Computed values

Crystal; Space group; Case; Theory; Remark; Result
AuTaTi; No. 129; -; r2SCAN meta-GGA; -; "unscreened plasma energy of free electrons 4.44 eV; least unscreened plasma energy over polarisations 3.42 eV; lowest plasmon 14.38 eV; sunlight absorbed by an opaque piece 43 %; daylight through a 10 nm film 17 %; width of hyperbolic range 0.00 eV"
ordered Sr0.2Ca0.8Te; No. 139; -; r²SCAN + spin-orbit coupling; -; undoped conductivity over relaxation time (900 K) 0.00024 ×10¹⁸ per Ω m s
NiO2; P42/mnm; no spin; r2SCAN meta-GGA; -; computed band gap 0.00 eV
Hf3AlN(001) [Cmcm] on RbSmSe2(0001) [R-3m]; -; -; r²SCAN+rVV10; this method failed a lab check: work of separation; work of separation 0.236 J/m²
Al3Ba2Ga2; No. 12; -; r2SCAN meta-GGA; -; volume 27.9 Å³ per atom
SbN2Te2; C2/m; -; r²SCAN+rVV10; -; "electrons per atom (filled shells, Sb 5s) 1.8; band centre from the Fermi level (filled shells, Sb 5s) -9.18 eV; electrons per atom (filled shells, Sb 5p) 2.7; band centre from the Fermi level (filled shells, Sb 5p) -3.94 eV; electrons per atom (filled shells, N 2p) 3.0; band centre from the Fermi level (filled shells, N 2p) -6.72 eV"
ordered Cd0.5Zn0.5Te(01-18); No. 160; outermost layer Te, subsurface CdZnTe, from the bulk band edges; HSE06 hybrid DFT; -; surface ionization energy 5.66 eV
Nb2CoIr9; P4/mmm; -; r2SCAN meta-GGA; -; net moment 0.00 μB per atom
Fe4MoNb; No. 216; -; r2SCAN meta-GGA; -; "interband ε2 (3 eV) 18; interband ε2 (5 eV) 10"
ScPt5; C2/m; -; r2SCAN meta-GGA; -; "unscreened plasma energy of free electrons 3.97 eV; least unscreened plasma energy over polarisations 3.39 eV; lowest plasmon 11.84 eV; plasmonic quality −ε1/ε2 at 633 nm 0.12; sunlight absorbed by an opaque piece 35 %; daylight through a 10 nm film 17 %"
CoV5; No. 65; -; r2SCAN meta-GGA; -; density 6.83 g/cm³
AgPt5; No. 123; -; vdW-DF-C09; -; volume 15.4 Å³ per atom
AgAlCa2; No. 11; -; r2SCAN meta-GGA; -; volume 27.9 Å³ per atom
Hf4In5Sc; No. 123; -; r2SCAN meta-GGA; -; "shear modulus 57.2 GPa; Young's modulus 144 GPa; Poisson ratio 0.26; density 10.3 g/cm³; hydrostatic bulk modulus 98.9 GPa; universal anisotropy index 0.46"
Y2In3NpTe6; C2/m; -; r²SCAN+rVV10; -; energy of formation -1.07 eV per atom
InSn; No. 123; -; r2SCAN meta-GGA; -; lowest optical phonon at the zone centre (negative if imaginary) -25.94 cm⁻¹